Crystal; Symmetry; Functional; Real part of the dielectric constant at a wavelength of 633 nm; Imaginary dielectric function ε2(633 nm)
Mg2PtCu; I-4m2; DFT (r2SCAN); -10; 8.7